Simulation summary

With r²SCAN+rVV10, we obtain for C6H3Li2N3O7 (space group P21) an effective mass mn* for electrons 23° away from the a axis of 2.2 m_e and a conduction-band effective mass at 11° from [101] of 4.8 m_e. Calculations on YRhPO (space group P4/nmm) with r2SCAN yield a density of states at the Fermi level of 0.39 per eV per atom. Calculations on NbH10C4OS2Cl3 (space group P1) with r²SCAN+rVV10 yield a conduction-band effective mass of 10.00 m_e. Calculations on Sr2LaTaO6 (space group P21/c) with r2SCAN yield a conduction-band effective mass of 0.99 m_e. With HSE06, we obtain for the (100) surface of K2CdSiTe4 (space group I-42m) (8.5 Å film) a computed bandgap of 2.5 eV. Calculations on VWO4 (space group Pbcn) with r²SCAN+U yield a plasma frequency ωp of 0.61 eV, a Fermi velocity vF (rms) of 1.71 ×10⁵ m/s, a λ × ρ0 of 247 ×10⁻¹⁶ Ω m², a lowest free-carrier plasma energy of 0.30 eV, a highest plasma frequency ωp in any direction of 0.74 eV and a resistivity scaling figure of merit ρλ for the best axis of 179 ×10⁻¹⁶ Ω m². With r2SCAN, we obtain for CaTi2O5 (space group C2) a density of states effective mass for electrons of 1.4 m_e, a 300 K effective density of conduction-band states NC of 4.2e+19 cm^-3, a spacing of the two lowest CBs of 0.11 eV, a mh* of 6.3 m_e, a hole DOS effective mass of 8.0 m_e and a 300 K effective density of valence-band states NV of 5.7e+20 cm^-3. Calculations on AlCrUO6 (space group P-31c) with r²SCAN+U yield a Cr atomic magnetic moment μ(Cr) of 2.37 Bohr magnetons and a U atomic magnetic moment μ(U) of 0.16 Bohr magnetons. With PBEsol, we obtain for Fe5Pt4Ni (space group P4/mmm) (+0.75% uniaxial strain along [001]) a volume of 13 Å3/atom. With r2SCAN, we obtain for Cu4TiS4 (space group I-42m) a bulk elastic modulus of 84 GPa. Calculations on TaCoPtAl5 (space group Pmm2) with MACE-MPA-0 (machine-learned potential) (remark: without LO-TO splitting) yield a top zone-centre optical mode of 359 cm^-1. With r²SCAN+DMFT at 600 K with a fixed double counting, paramagnetic, we obtain for Ni5CoS8 (space group R-3m) (double counting: fixed, bands: r2scan, kelvin: 600) a computed paramagnetic-phase band gap from dynamical mean-field theory of 0.0 eV. With r2SCAN, we obtain for La3RuAu (space group Pnma) a Fermi-level DOS including spin-orbit effects of 0.65 per eV per atom. Calculations on In2PaCl6 (space group P21/c) with r²SCAN+rVV10 yield a modulus of the Pa atomic spin moment with SO coupling of 0.84 Bohr magnetons. With r²SCAN+rVV10, we obtain for Y3Ru2 (space group I4/mmm) an EFG Vzz (Ru) of 2.61 ×10²¹ V/m², an EFG asymmetry parameter η at the Ru site of 0.00, a size of the Ru NMR quadrupolar coupling CQ of 29.0 MHz and a highest zero-field quadrupole resonance frequency of the Ru nuclei of 8.70 MHz. Calculations on Mg3Zr4Si2 (space group Amm2) with r2SCAN yield a modulus of rigidity of 45 GPa and an E of 114 GPa. With r²SCAN+U, we obtain for La9Ni5O19 (space group Fmm2) an average Bader volume of La of 18.6 Å³, an average Bader volume of Ni of 8.6 Å³ and an average Bader volume of O of 13.5 Å³. Calculations on Ti2FeCo3 (space group P-3m1) with r2SCAN yield a reflectance at 450 nm of 52 %, a reflectance at 550 nm of 52 %, a reflectance at 633 nm of 54 % and a reflectance at 650 nm of 54 %. With r2SCAN, we obtain for K2MnCr2S6 (space group C2/m) a Pugh's ductility index (B/G) of 1.68, a speed of longitudinal sound waves of 5.40 km/s, a transverse speed of sound of 3.11 km/s, a mean acoustic wave velocity of 3.46 km/s, a θ_Debye of 370 K and a minimum lattice contribution to the thermal conductivity of 0.83 W m-1 K-1. With r²SCAN+rVV10 with HSE06 band edges, we obtain for rhombohedral BiI3(0001) on rhombohedral RbHoSe2(0001) (remark: 4f levels left out) a valence band offset Ev(BiI3) − Ev(RbHoSe2) of -2.78 eV and a conduction band offset Ec(BiI3) − Ec(RbHoSe2) of -3.35 eV. Calculations on tungsten tetraboride (space group P63/mmc) with r2SCAN yield an interband contribution to ε2 at 0.5 eV of 28, an interband contribution to ε2 at 0.75 eV of 26, an interband contribution to ε2 at 1 eV of 30, an interband contribution to ε2 at 1.25 eV of 28, an interband contribution to ε2 at 1.5 eV of 23 and an interband contribution to ε2 at 2 eV of 26. Calculations on Mg2Mn12P7 (space group P-6) with r2SCAN yield a volume of 13 Å3/atom. With r2SCAN, we obtain for NiGaS2 (space group I212121) (at 300 K) a 50% thermal conductivity accumulation frequency of 56 cm^-1 and a 90% thermal conductivity accumulation frequency of 118 cm^-1. Calculations on a S antisite on the In site in BiInS3 (space group Pnma) with r²SCAN+rVV10 with HSE06 band edges yield an emission bandwidth at room temperature for hole capture by a center of charge 0 of 0.48 eV. With HSE06, we obtain for a S antisite on the Se site in As2Se2S (space group C2/m) (site 4i at 0.27 0 0.33) a (0/−2) defect level above the top of the valence band of 0.78 eV and a (0/−2) defect level below the bottom of the conduction band of 0.33 eV. With r²SCAN+rVV10, we obtain for Rb2MgZnCl6 (space group R-3m) a conduction-band effective mass of 0.56 m_e. With HSE06, we obtain for La6LuScO2 (space group Fm-3m) (+1% biaxial strain in the (001) plane) a lowest Γ-point phonon frequency excluding acoustic modes (imaginary reported as negative) of 45.90 cm^-1. Calculations on Zr12O23(10-1) surface (space group P1) with r2SCAN (remark: may be polar) yield a surface formation energy of 1.4 J/m². With r2SCAN, we obtain for a dilute Dy solute in Hf4N3 (space group R3m) an enthalpy of dissolution per Dy atom of -0.25 eV, an enthalpy of solution of Dy at saturation of 0.49 eV and a Dy-induced volume change per dopant atom of 5.1 Å³. With r2SCAN, we obtain for Si→N substitution at the TiSi(101)/Si(001) junction interface (1.69×10¹⁴ per cm²) (remark: another sort of site lies lower; a lone dopant may differ; an idealized interface; this method failed its lab check) an energy on the Si site in the first atomic layer of TiSi relative to the main interface site of 0.14 eV, a solute energy relative to the main interface site (substituted for Si, second atomic layer on the TiSi side) of 0.00 eV, an energy change on moving the impurity from the main interface site to the Si site in the bulk of TiSi of 0.42 eV and an energy difference, bulk interstitial in TiSi minus principal interface site of 0.13 eV. Calculations on Ba8HfTi7O24 (space group I4mm) with r2SCAN yield a volume of 13 Å3/atom. With r²SCANh, of the electrons alone, at long wavelengths, we obtain for Ba3Ti2O7 (space group I4/mmm) a refractive index anisotropy (Δn) of 0.043 and an index of refraction of 2.200.